Calculated properties

1. rhombohedral Cr2Na3O4F (R3m, No. 160): DFT (PBE) unit cell volume (hexagonal axes, Z = 3) 322.8 Å³